DFT results

| Compound | Space group | Case | Theory | Result |
|---|---|---|---|---|
| wurtz-stannite Cu2ZnSiS4 | - | neutral zinc vacancy, μ_Zn at the Zn-rich limit | DFT-r2SCAN | unrelaxed formation energy 2.46 eV |
| In6S7 | P2_1/m | neutral sulfur vacancy, lattice site 2e, (x, y, z) = (0.75, 0.25, 0.32), at the S-rich chemical potential | DFT-r2SCAN | unrelaxed formation energy 2.97 eV; change of net moment 0.0 μB |
| rock salt ScBi | - | neutral scandium vacancy, μ_Sc at the Sc-rich limit | r²SCAN+rVV10 | unrelaxed formation energy 3.19 eV; change of net moment 0.0 μB |
| AuCu3-type ScIn3 | - | neutral indium vacancy, μ_In at the In-rich limit | DFT-r2SCAN | unrelaxed formation energy 0.69 eV; change of net moment 0.0 μB |
| MgAg2In | Fm-3m | neutral silver vacancy, μ_Ag at the Ag-rich limit | DFT-r2SCAN | unrelaxed formation energy 0.29 eV; change of net moment 0.0 μB |
| LaMgCu2 | P63/mmc | neutral Cu vacancy, Cu-rich | DFT-r2SCAN | unrelaxed formation energy 0.58 eV |
| CdZn3Se4 | P-43m | neutral Zn vacancy, Zn-rich | DFT-r2SCAN | unrelaxed formation energy 3.91 eV |
| Ba2MgUO6 | Fm-3m | neutral Ba vacancy, Ba-rich | DFT-r2SCAN | unrelaxed formation energy 10.07 eV; change of net moment 2 μB |
| δ-GeS2 | - | neutral sulfur vacancy, Wyckoff site 32g, x = 0.03, y = 0.01, z = 0.88, sulfur-rich environment | r²SCAN+rVV10 | unrelaxed formation energy 2.07 eV; change of net moment 0.0 μB |
| Zn2SeS | P3m1 | neutral Se vacancy, Se-rich | DFT-r2SCAN | unrelaxed formation energy 4.50 eV; change of net moment 0.0 μB |
| TiPtGa | P6_3/mmc | neutral platinum vacancy, μ_Pt at the Pt-rich limit | DFT-r2SCAN | unrelaxed formation energy 2.90 eV; change of net moment 0.1 μB |
| Sc2WO6 | P4_2/mnm | neutral tungsten vacancy, μ_W at the W-rich limit | DFT-r2SCAN | unrelaxed formation energy 19.70 eV; change of net moment 2 μB |
| Cu2TiTe3 | C2/m | neutral copper vacancy, Wyckoff position 4i (0.29, 0, 0.57), Cu-rich limit | DFT-r2SCAN | unrelaxed formation energy 0.32 eV; change of net moment 0.0 μB |
| AuAl5Te8 | P-42m | neutral Te vacancy, site 4n at 0.27 0.27 0.88, Te-rich | r²SCAN+rVV10 | unrelaxed formation energy 3.45 eV; change of net moment 0.0 μB |
| La3Rh7Zn2 | R-3m | neutral Rh vacancy, site 18h at 0.17 0.83 0.25, Rh-rich | DFT-r2SCAN | unrelaxed formation energy 2.05 eV; change of net moment 0.0 μB |
| Gd3ONSe2 | C2/m | neutral nitrogen vacancy, μ_N at the N-rich limit | DFT-r2SCAN | unrelaxed formation energy 4.43 eV |